First-principles data

Gd3O4Cl in R-3m by r2SCAN (remark: the magnetic order is undecided) => largest atomic moment 6.88 μB, magnetisation 0.62 T, lead of parallel spins over the best other order -2.6 meV per magnetic atom